Calculated properties

According to r2SCAN, ordered YMg₀.₇₅Zn₀.₂₅ (P4/mmm) (remark: metallic, and in good metals electrons carry most of the heat) has a bulk over shear modulus of 1.64, a longitudinal sound speed of 4.71 km/s, a transverse sound speed of 2.73 km/s, a mean sound speed of 3.03 km/s, a Debye temperature of 303 K and a minimum lattice thermal conductivity of 0.64 W/(m K).
At the r2SCAN+U level, inverse trirutile Cr₂O₆W (P4₂/mnm) shows a bulk over shear modulus of 2.03, a longitudinal sound speed of 7.53 km/s, a transverse sound speed of 4.11 km/s, a mean sound speed of 4.58 km/s, a Debye temperature of 625 K and a minimum lattice thermal conductivity of 1.8 W/(m K).
At the r2SCAN level, AgGa₃Ge₂Y₃ (P6̄2m) (remark: metallic, and in good metals electrons carry most of the heat) shows a bulk over shear modulus of 2.26, a longitudinal sound speed of 4.44 km/s, a transverse sound speed of 2.35 km/s, a mean sound speed of 2.62 km/s, a Debye temperature of 286 K and a minimum lattice thermal conductivity of 0.68 W/(m K).
According to r2SCAN+U, Mn2TiO4 (P4322) has a bulk over shear modulus of 2.83, a longitudinal sound speed of 7.13 km/s, a transverse sound speed of 3.49 km/s, a mean sound speed of 3.92 km/s, a Debye temperature of 514 K and a minimum lattice thermal conductivity of 1.5 W/(m K).
According to r2SCAN, AlCuHfNi (P3̄m1) (remark: metallic, and in good metals electrons carry most of the heat) has a bulk over shear modulus of 1.85, a longitudinal sound speed of 5.36 km/s, a transverse sound speed of 3.00 km/s, a mean sound speed of 3.34 km/s, a Debye temperature of 407 K and a minimum lattice thermal conductivity of 1.1 W/(m K).
At the r2SCAN+U level, BiNi₂O₆Sb (R3) shows a bulk over shear modulus of 2.38, a longitudinal sound speed of 5.69 km/s, a transverse sound speed of 2.95 km/s, a mean sound speed of 3.31 km/s, a Debye temperature of 431 K and a minimum lattice thermal conductivity of 1.2 W/(m K).
At the r2SCAN+rVV10 level, Al₃Br₁₂Pr (P3₁21) shows a bulk over shear modulus of 2.00, a longitudinal sound speed of 2.15 km/s, a transverse sound speed of 1.18 km/s, a mean sound speed of 1.31 km/s, a Debye temperature of 119 K and a minimum lattice thermal conductivity of 0.23 W/(m K).
At the r2SCAN+U level, AlFeO₃ (Pna2₁) shows a bulk over shear modulus of 2.20, a longitudinal sound speed of 8.56 km/s, a transverse sound speed of 4.55 km/s, a mean sound speed of 5.09 km/s, a Debye temperature of 706 K and a minimum lattice thermal conductivity of 2.1 W/(m K).
At the r2SCAN+U level, Mn2ZrF8 (I-4) shows a bulk over shear modulus of 2.42, a longitudinal sound speed of 5.66 km/s, a transverse sound speed of 2.92 km/s, a mean sound speed of 3.27 km/s, a Debye temperature of 422 K and a minimum lattice thermal conductivity of 1.2 W/(m K).
At the r2SCAN level, Ba2O(SO4) (C2/m) shows a bulk over shear modulus of 2.54, a longitudinal sound speed of 3.46 km/s, a transverse sound speed of 1.76 km/s, a mean sound speed of 1.97 km/s, a Debye temperature of 225 K and a minimum lattice thermal conductivity of 0.57 W/(m K).
According to r2SCAN, Ti2FeCoSb2 (R3m) (remark: metallic, and in good metals electrons carry most of the heat) has a bulk over shear modulus of 1.80, a longitudinal sound speed of 5.55 km/s, a transverse sound speed of 3.13 km/s, a mean sound speed of 3.49 km/s, a Debye temperature of 402 K and a minimum lattice thermal conductivity of 0.98 W/(m K).
At the r2SCAN level, MoRu₃Sc₂ (Cmmm) (remark: metallic, and in good metals electrons carry most of the heat) shows a bulk over shear modulus of 2.04, a longitudinal sound speed of 6.00 km/s, a transverse sound speed of 3.27 km/s, a mean sound speed of 3.64 km/s, a Debye temperature of 433 K and a minimum lattice thermal conductivity of 1.1 W/(m K).
According to r2SCAN, Cu₂NiPS₄ (I4̄) has a bulk over shear modulus of 2.72, a longitudinal sound speed of 5.56 km/s, a transverse sound speed of 2.76 km/s, a mean sound speed of 3.10 km/s, a Debye temperature of 359 K and a minimum lattice thermal conductivity of 0.94 W/(m K).
According to r2SCAN, AgAl₄Ca₂Ga₃ (P4̄m2) (remark: metallic, and in good metals electrons carry most of the heat) has a bulk over shear modulus of 1.81, a longitudinal sound speed of 5.26 km/s, a transverse sound speed of 2.97 km/s, a mean sound speed of 3.30 km/s, a Debye temperature of 362 K and a minimum lattice thermal conductivity of 0.85 W/(m K).
At the r2SCAN level, AgBiPd₆ (P4/mmm) (remark: metallic, and in good metals electrons carry most of the heat) shows a bulk over shear modulus of 4.60, a longitudinal sound speed of 4.01 km/s, a transverse sound speed of 1.65 km/s, a mean sound speed of 1.86 km/s, a Debye temperature of 219 K and a minimum lattice thermal conductivity of 0.63 W/(m K).
According to r2SCAN, MgZn2F6 (P-31m) has a bulk over shear modulus of 2.33, a longitudinal sound speed of 6.09 km/s, a transverse sound speed of 3.18 km/s, a mean sound speed of 3.56 km/s, a Debye temperature of 475 K and a minimum lattice thermal conductivity of 1.4 W/(m K).